First-principles data

CH7N7O4 (Pc), +0.75% biaxial strain in the (001) plane by HSE06+D3 -> longest N–neighbour distance in the first coordination sphere 1.360 Å, εzz (z normal to the (001) plane) -0.852 %